{"compound": "Ca2ZnSi3", "space_group": "Imm2", "method": "DFT (r2SCAN)", "plasma frequency ωp [eV]": 4.36, "RMS Fermi velocity [×10⁵ m/s]": 6.68, "λ × ρ0 [×10⁻¹⁶ Ω m²]": 18.5, "minimum plasma frequency [eV]": 3.65, "largest principal plasma frequency [eV]": 5.29, "product of bulk resistivity and mean free path (ρ0λ) along the optimal axis [×10⁻¹⁶ Ω m²]": 13.0}
{"compound": "La2SnSi2", "space_group": "Cmmm", "method": "DFT (r2SCAN)", "wavelength of the reflectance dip [nm]": 460, "reflectivity at the dip wavelength [%]": 45}